We ran r2SCAN meta-GGA on orthorhombic WLiSbO6(130) surface (Pbcn) (top layer half a plane of O, then half a plane of O and O, from the bulk band edges) and found that its surface IP is 8.70 eV. When tetragonal Ga2InAg3Se6(103) surface (I-4) (top layer 3 Ag, then 2 Se, from the bulk band edges) is calculated with HSE06 hybrid DFT, the surface IP is 5.85 eV. When tetragonal AlInSc2N4(110) surface (P4/mmm) (8.9 Å thick layer) is calculated with r2SCAN meta-GGA, the surface IP is 3.97 eV. When an atomically thin sheet of Al2SeS is calculated with DFT (PBEsol), the IP is 6.03 eV. When orthorhombic thallium tetrathiophosphate(011) surface (Pnma) (top layer S, then Tl, from the bulk band edges) is calculated with HSE06 hybrid DFT, the surface IP is 5.70 eV. When the (10-11) surface of calcite-type GaBO3 (R-3c) (ending in half a plane of Ga over O, from the bulk band edges) is calculated with HSE06 hybrid DFT, the surface IP is 9.71 eV. We ran r2SCAN+rVV10 on the (0001) surface of Ta2O3(SeO4)2 (R-3m) (ending in O over Se, from the bulk band edges) and found that its surface IP is 9.55 eV. We ran r2SCAN+U on 9R-barium manganite(10-11) surface (R-3m) (top layer half a plane of BaO, then Ba, from the bulk band edges) and found that its surface IP is 4.43 eV. We ran optB88-vdW on tetragonal CaSr4S5(100) surface (I4/mmm) (6.3 Å thick layer) and found that its surface IP is 3.88 eV. We ran r2SCAN meta-GGA on tetragonal tricalcium aluminate(103) surface (I4/mmm) (top layer O, then Ca, from the bulk band edges) and found that its surface IP is 5.38 eV. When the (11-20) surface of MgIn2TiO6 (R3) (ending in 2 O over O, from the bulk band edges) is calculated with HSE06 hybrid DFT, the surface IP is 8.04 eV. We ran r2SCAN meta-GGA on the (10-10) surface of SrAlSiH (P3m1) (ending in AlH over Si, from the bulk band edges) and found that its surface IP is 5.61 eV. We ran r2SCAN+rVV10 on orthorhombic CsP7(010) surface (Pbcm) (top layer P, then 2 P, from the bulk band edges) and found that its surface IP is 4.82 eV. We ran HSE06 hybrid DFT on the (100) surface of CsSbSe2 (P21/c) (ending in Sb over Se, from the bulk band edges) and found that its surface IP is 4.91 eV. When monoclinic BaSi7N10(010) surface (Pc) (top layer N, then Ba, 2 Si and 2 N, from the bulk band edges) is calculated with r2SCAN meta-GGA, the surface IP is 4.93 eV. When the (010) surface of SrPbGeO4 (P212121) is calculated with r2SCAN meta-GGA, the surface IP is 6.19 eV. When the (331) surface of cubic BaCl2 (Fm-3m) (ending in Cl over Ba, from the bulk band edges) is calculated with HSE06 hybrid DFT, the surface IP is 7.63 eV. When orthorhombic AuRbSe(100) surface (Cmcm) (10.1 Å thick layer) is calculated with DFT-LDA, the surface IP is 4.07 eV. We ran r2SCAN meta-GGA on monoclinic Al4InAs3Sb2(010) surface (Cm) (8.4 Å thick layer) and found that its surface IP is 5.36 eV. When stannite SnCdAg2Se4(103) surface (top layer Ag, then Se, from the bulk band edges) is calculated with HSE06 hybrid DFT, the surface IP is 5.80 eV. We ran r2SCAN+U on orthorhombic CuFeO5P(010) surface (Pnma) (top layer half a plane of Cu, then O, from the bulk band edges) and found that its surface IP is 7.16 eV. When triclinic Mo5Cu4O17(100) surface (P-1) is calculated with r2SCAN meta-GGA, the surface IP is 5.84 eV. We ran HSE06 hybrid DFT on the (001) surface of C20H26CoF8N4O10 (P-1) (ending in F (out of CFH) over F (out of FH2), half a plane of H and C2O2, from the bulk band edges) and found that its surface IP is 6.75 eV. When cubic Ti3Zn2O8(110) surface is calculated with r2SCAN meta-GGA, the surface IP is 7.94 eV.